DFT results

orthorhombic Te₆O₁₁Cl₂ in #63 by r2SCAN+rVV10 -> O 2p PDOS per atom integrated over occupied states 5.0, occupied O 2p band center relative to the valence band maximum -3.02 eV